Within r2SCAN+U, orthorhombic Ag₂CrF₅ (space group Immm) is found to have a Cv (T = 50 K) of 52.8 J/(mol K), a Cv (T = 100 K) of 100.8 J/(mol K), a Cv (T = 200 K) of 151.2 J/(mol K), a Cv (T = 298 K) of 172.8 J/(mol K), a Cv (T = 600 K) of 192.0 J/(mol K) and a Cv (T = 1000 K) of 196.8 J/(mol K).
Within PBEsol+DMFT, tetragonal CoAlSi (space group P4/nmm) is found to have a γ_el of 3.915 mJ/(mol K²).
Within DFT-r2SCAN, monoclinic Pt₄Au₂Si₇ (space group C2/m) is found to have an energy above the hull (EAH) of 30 meV atom⁻¹, an E_coh per atom of 5.19 eV per atom, a DOS(E_F) of 0.16 per eV per atom, a bare Sommerfeld coefficient of 4.9 mJ/(mol K²), a density of 10.61 g/cm3 and an energy of formation including the spin-orbit interaction of -0.396 eV per atom.
orthorhombic MoIr₂ (space group Pnma) was studied in DFT-r2SCAN, where its energy above the hull (EAH) equals 0.0 meV atom⁻¹, its E_coh per atom equals 6.99 eV per atom, its DOS(E_F) equals 0.39 per eV per atom, its bare Sommerfeld coefficient equals 2.76 mJ/(mol K²), its density equals 18.3 g/cm3 and its energy of formation including the spin-orbit interaction equals -0.359 eV per atom.
Within DFT-r2SCAN, orthorhombic HgMnGeS₃ (space group Cmcm) is found to have an energy above the hull (EAH) of 134 meV atom⁻¹, an E_coh per atom of 3.18 eV per atom, a DOS(E_F) of 0.17 per eV per atom, a bare Sommerfeld coefficient of 2.46 mJ/(mol K²), a density of 5.74 g/cm3 and an energy of formation including the spin-orbit interaction of -0.436 eV per atom.
Within DFT-r2SCAN, CsAlO2 (space group Fd-3m) is found to have a Cv (T = 50 K) of 24.4 J/(mol K), a Cv (T = 100 K) of 42.8 J/(mol K), a Cv (T = 200 K) of 64.0 J/(mol K), a Cv (T = 298 K) of 76.0 J/(mol K), a Cv (T = 600 K) of 91.2 J/(mol K) and a Cv (T = 1000 K) of 96.4 J/(mol K).
Ni5PdSe12 (space group C2/m) was studied in r2SCAN+rVV10, where its energy above the hull (EAH) equals 16 meV atom⁻¹, its E_coh per atom equals 3.74 eV per atom, its DOS(E_F) equals 0.40 per eV per atom, its bare Sommerfeld coefficient equals 17.1 mJ/(mol K²) and its density equals 6.54 g/cm3.
tetragonal Ba₂Ir₃CuSb₄ (space group P-4m2) was studied in DFT-r2SCAN, where its energy above the hull (EAH) equals 63 meV atom⁻¹, its E_coh per atom equals 4.52 eV per atom, its DOS(E_F) equals 0.50 per eV per atom, its bare Sommerfeld coefficient equals 11.8 mJ/(mol K²), its density equals 9.98 g/cm3 and its energy of formation including the spin-orbit interaction equals -0.556 eV per atom.
monoclinic Mg₂Ge₃O₈ (space group C2/m) was studied in a learned potential, quasi-harmonic to first order, at constant pressure, without any electrons' part, on a structure that the potential relaxed and DFT didn't, where its heat capacity at constant pressure at 300 K by a learned potential equals 226 J/(mol K).
Within r2SCAN+U+rVV10, hexagonal RbVBr₃ (space group P6₃cm) is found to have a lattice vibrational entropy at 50 K of 47.0 J/(mol K), a lattice vibrational entropy at 100 K of 103.5 J/(mol K), a lattice vibrational entropy at 200 K of 178.5 J/(mol K), a lattice vibrational entropy at 298 K of 225.5 J/(mol K), a lattice vibrational entropy at 600 K of 311.5 J/(mol K) and a lattice vibrational entropy at 1000 K of 374.5 J/(mol K).
Within a learned potential, harmonic, on a structure that the potential relaxed and DFT didn't, hexagonal Hf₂AlB₆ (space group P6/mmm) is found to have an upper-to-lower edge frequency ratio of the lowest phonon band gap (machine-learning potential, 1 if no gap) of 1.1, a zero-point vibrational energy (ZPVE) from a machine-learning interatomic potential of 90.4 meV atom⁻¹ and a vibrational entropy at 298 K by a learned potential of 121.5 J/(mol K).
V6BC3 (space group P21/m) was studied in DFT-r2SCAN, where its energy above the hull (EAH) equals 58 meV atom⁻¹, its E_coh per atom equals 6.31 eV per atom, its DOS(E_F) equals 0.52 per eV per atom, its bare Sommerfeld coefficient equals 12.2 mJ/(mol K²) and its density equals 5.85 g/cm3.